First-principles data

Zr3O3N2 in Cmcm / G0W0 with the Bethe-Salpeter equation (from r²SCAN) (remark: estimated for the indirect exciton, with the direct one at 4.13 eV) / calculated optical band gap (G0W0-BSE) 3.95 eV